NaLi2AsBr6 (space group R-3, no. 148) by r2SCAN+D3(BJ)-ATM -> lowest optical phonon at the zone centre (negative if imaginary) 63.58 cm⁻¹, mean electronic relative permittivity 3.920, long-wavelength refractive index (mean over directions) 1.980, birefringence (extraordinary less ordinary index) -0.185